Compound & Symmetry & Method & Result \\
\hline
VBa$_2$O$_4$ & I4/mmm, #139 & optB86b-vdW & cell volume V 205.7 Å³; number of formula units Z 2 \\
GaAlSbBi & Pmm2, #25 & DFT (PBE) & unit cell volume 127.0 Å³; number of formula units Z 1; volume per atom 31.76 Å³ \\
BaCaSn$_{2}$O$_{6}$ & P4/mmm & DFT (r2SCAN) & volume of the conventional unit cell (10 atoms) 135.7 Å³ \\
In$_{11}$Si$_{12}$AsSe$_{36}$ & P321, #150 & HSE06+D3 & cell volume (Z = 1) 1412 Å³ \\
Laves phase CsBi2 & Fd-3m & PBE+D3 & cell volume (24 atoms) 906.5 Å³; volume per atom 37.77 Å³ \\
InB$_6$As$_7$ & Fmm2, #42 & GFN1-xTB (tight binding) & unit cell volume (56 atoms) 983.1 Å³ \\
TaHf$_2$C & C2, #5 & DFT (r2SCAN) & cell volume (Z = 40) 2669 Å³; volume per atom 16.68 Å³ \\
Cu$_3$Se$_4$ & C2/m, #12 & DFT (r2SCAN) & unit cell volume 261.0 Å³; number of formula units Z 2 \\
InZnZr$_4$C$_2$ & P-6m2, #187 & r2SCAN+D3(BJ) & cell volume 139.8 Å³; number of formula units Z 1 \\
ZnPb$_2$HgSeTe$_3$ & Pmm2, #25 & DFT (PBEsol) & unit cell volume (8 atoms) 291.0 Å³ \\
La2Pt5Ga4 & Fmmm & DFT (r2SCAN) & unit cell volume (44 atoms) 852.7 Å³ \\
Ga$_3$BaGe & I4mm, #107 & DFT (r2SCAN) & volume of the unit cell (10 atoms) 226.8 Å³ \\
NiPt$_2$Fe & P4/mmm, #123 & MACE-MPA-0 (machine-learned potential) & volume of the conventional unit cell 55.12 Å³; number of formula units Z 1; volume per atom 13.78 Å³ \\
Mo$_2$NbZrSi$_2$ & Pmn2$_1$, #31 & hybrid DFT (HSE06) & cell volume (Z = 2) 191.2 Å³ \\
Si$_5$C & Fmmm, #69 & DFT (PBEsol) & unit cell volume (Z = 8) 857.4 Å³; volume per atom 17.86 Å³ \\
Y3PdCu2 & P4/mmm & DFT (PBEsol) & unit-cell volume (6 atoms) 122.1 Å³ \\
GaPd & P2$_1$3, #198 & AM05 & conventional cell volume (8 atoms) 115.7 Å³ \\
HfSe$_2$ (hafnium(IV) selenide) & Pa-3, #205 & PET-MAD-S 1.6+D3(BJ) (machine-learned potential) & unit cell volume (Z = 4) 281.9 Å³ \\
TiNiSi2 & P4/mmm & DFT (PBEsol) & unit cell volume (Z = 1) 49.92 Å³; volume per atom 12.48 Å³ \\
SrPdAuSi2 & F222 & GAM & cell volume V (20 atoms) 380.8 Å³ \\
Ag$_2$GeS$_3$ & Cmc2$_1$, #36 & MACE-MPA-0 (machine-learned potential) & cell volume (24 atoms) 556.1 Å³ \\
AlGa$_2$ScO$_6$ & R3, #146 & MACE-MPA-0 (machine-learned potential) & cell volume V (hexagonal axes) 303.5 Å³; number of formula units Z 3 \\
gamma-indium(II) selenide & R3m, #160 & PBEsol+D3(BJ) & unit cell volume (hexagonal axes, 12 atoms) 338.9 Å³ \\
Ru$_3$LaB$_2$ & P6/mmm, #191 & PET-OMAD-S (machine-learned potential) & volume of the unit cell 80.07 Å³; number of formula units Z 1 \\